First-principles data

1. ZrZnN2 (I41/amd): DFT-HSE06 calculated energy band gap 1.8 eV
2. Ni2InGa2, (10-10) film, about 11 Å thick (on the ordered crystal's own axes), with Zn for the outermost Ga: r²SCAN-L calculated energy band gap 0.0 eV
3. AlScBr6 (Fm-3m), lattice fixed to that of ScGaBr6: DFT-r2SCAN calculated energy band gap 1.8 eV
4. TcBaO4Br (C2/m): DFT-HSE06 calculated energy band gap 2.1 eV
5. GaTe0.886S0.114 (P63/mmc), random alloy: DFT-HSE06 calculated energy band gap 1.1 eV
6. BiAuTe (C2/c): HSE12 calculated energy band gap 0.7 eV
7. zinc-blende CdSe (F-43m): HSE06+D3 calculated energy band gap 1.6 eV [experimental value: band gap = 1.7 eV (zincblende, 300 K)]
8. Pb7STe6 (C2/m), (001) biaxial strain, ε = +1%: DFT-HSE06 calculated energy band gap 1.1 eV
9. VTaSnS6 (Cm): r²SCAN+D3(BJ) calculated energy band gap 0.0 eV
10. Sr2Ge2Si (C2/m): DFT-HSE06 calculated energy band gap 0.0 eV
11. Mg3Al2Se6 (R3): DFT-HSE06 calculated energy band gap 3.2 eV
12. antiperovskite SnCa3O, +1.5% strain along the [111] axis, no transverse cell relaxation: HSE12s (remark: doubtful) calculated energy band gap 0.4 eV